First-principles data

According to HISS, FeGa2Te4 [P-42m] (remark: not the ground state) has a cell volume of 215.7 Å³ and a number of formula units Z of 1.
According to r²SCAN+SOC, GaSn [P63mc] has a conventional cell volume (Z = 2) of 113.6 Å³ and a volume per atom of 28.39 Å³.
At the SevenNet-l3i5 (machine-learned potential) level, Heusler Co2GeMn shows a volume of the unit cell (16 atoms) of 188.6 Å³.
According to r2SCAN meta-GGA, PrPa2O6 [Immm] has a unit cell volume (Z = 2) of 248.6 Å³.
According to r²SCAN+D3(BJ), ClRb [Pm-3m] has a conventional cell volume of 59.16 Å³, a number of atoms in the cell of 2 and a volume per atom of 29.58 Å³.
According to GGA-PBE, diamond (C) has a cell volume V of 45.42 Å³, a number of atoms in the cell of 8 and a volume per atom of 5.678 Å³.
According to GGA-PBEsol, Se3Sr4Te [P4/mmm] has a cell volume of 251.2 Å³, a number of formula units Z of 1 and a volume per atom of 31.40 Å³.
At the PET-MAD-S 1.6 (machine-learned potential) level, F3La2N3Y2 [Pm] shows a unit-cell volume of 168.9 Å³ and a number of atoms in the cell of 10.
At the MACE-MPA-0 (machine-learned potential) level, HfO6Pb2Zr [P4/mmm] shows a unit-cell volume (10 atoms) of 146.4 Å³.
At the PET-OMat-S (machine-learned potential) level, half-Heusler CuMgSb [F-43m] shows a unit cell volume of 242.2 Å³ and a number of atoms in the cell of 12.
According to GGA-PBEsol, Ca2LaO3 [P-3m1] has a unit-cell volume (6 atoms) of 87.24 Å³.
According to HSEsol, Al5NiTi [P4/mmm] has a unit cell volume of 104.5 Å³, a number of formula units Z of 1 and a volume per atom of 14.92 Å³.
According to r2SCAN meta-GGA, Ba3IrN3 [P63/m] has a volume of the conventional unit cell of 319.3 Å³ and a number of formula units Z of 2.
At the r2SCAN meta-GGA level, GaPaZn [P63/mmc] shows a cell volume V of 117.8 Å³, a number of atoms in the cell of 6 and a volume per atom of 19.63 Å³.
According to r2SCAN meta-GGA, AgSn3 [P4/mmm] has a volume of the conventional unit cell (Z = 1) of 98.55 Å³ and a volume per atom of 24.64 Å³.
At the HSE06 hybrid DFT level, As4Ca3Hg4Mg [P1] shows a unit cell volume (Z = 1) of 305.8 Å³.
At the rev-vdW-DF2 level, Cl3La4Pb2 [P-3m1] shows a unit-cell volume of 284.5 Å³, a number of atoms in the cell of 9 and a volume per atom of 31.61 Å³.
At the r²SCAN-L level, B2HfRu2 [I4/mmm] shows a unit cell volume of 121.1 Å³ and a number of atoms in the cell of 10.
At the r2SCAN meta-GGA level, CdIn2Pt2Sc [P-4m2] shows a cell volume of 131.1 Å³ and a number of formula units Z of 1.
According to PET-MAD-S 1.6 (machine-learned potential), K2TeBr4I2 [I4/m] has a volume of the conventional unit cell of 666.9 Å³ and a number of atoms in the cell of 18.
According to SCAN+rVV10, AuCuDy2 [Fm-3m] has a conventional cell volume of 340.9 Å³, a number of atoms in the cell of 16 and a volume per atom of 21.31 Å³.
At the GGA-PBEsol level, L10 NiPd shows a conventional cell volume (Z = 1) of 25.21 Å³.
According to PET-MAD-S 1.6+D3(BJ) (machine-learned potential), Ga3SSe2 [Cm] has a volume of the conventional unit cell (24 atoms) of 561.2 Å³ and a volume per atom of 23.38 Å³.
At the GGA-PBE level, Pd2PtRb6 [P-3m1] shows a unit cell volume of 404.1 Å³, a number of formula units Z of 1 and a volume per atom of 44.90 Å³.
According to r2SCAN meta-GGA, HgN2Si [P3m1] has a unit cell volume of 49.24 Å³ and a number of atoms in the cell of 4.
According to r²SCAN+rVV10, MnVSe3F [R-3m] has a unit-cell volume (hexagonal axes, 36 atoms) of 674.3 Å³.
At the HSE06+D3 level, S6SbScSn2 [P21/c] shows a unit cell volume (40 atoms) of 891.2 Å³.
According to GGA-PBE, Sr2CuWO6 [I4/m] has a unit cell volume of 257.1 Å³ and a number of formula units Z of 2.
According to r²SCAN+rVV10, Cl3GeK [P213] has a unit cell volume (Z = 4) of 629.8 Å³.
At the EAM (force field) level, Fe4Ni3Pt [C2/m] shows a unit cell volume of 183.7 Å³, a number of atoms in the cell of 16 and a volume per atom of 11.48 Å³.
According to GGA-PBEsol, Sr2K2NiO2Se2 [I4/mmm] has a unit cell volume of 364.3 Å³ and a number of atoms in the cell of 18.
According to r2SCAN meta-GGA, YPd4CuAl2 [R-3m] has a conventional cell volume (hexagonal axes, 24 atoms) of 390.5 Å³.